Simulation summary

Task: estimate the r²SCAN with HSE06 band edges result for a-HfO2 with a CdCu overlayer (remark: a learned potential made the glass; doubtful).
Answer: ΦBp 3.999 eV

Task: estimate the r²SCAN with HSE06 band edges result for largely disordered Re3Ca on amorphous ZrO2 (remark: a learned potential made the glass; doubtful).
Answer: ΦBp 4.254 eV